First-principles data

Formula & Space group & Method & Result \\
\hline
Ag7 Li1 & Fm-3m, No. 225 & MACE-MPA-0 (machine-learned potential) & polycrystalline longitudinal sound velocity 3.454 km/s; shear sound speed (polycrystalline) 1.673 km/s; θ_D from elastic constants 214.7 K \\
Mo1 Tc1 W2 & Fm-3m, No. 225 & PBEsol & logarithmic average phonon frequency ω_log 17.8 meV; clean-limit London penetration depth 41 nm; intrinsic coherence length ξ_0 44 nm; superconducting gap variation over the Fermi surface 46 %; electron–phonon coupling constant times mean square phonon energy 324 meV² \\